As2 V3 in #83 was studied in r2SCAN, where its states at the Fermi level per eV per atom of its element (V 3d) equals 0.63, its states at the Fermi level per eV per atom of its element (As 4s) equals 0.006 and its states at the Fermi level per eV per atom of its element (As 4p) equals 0.093.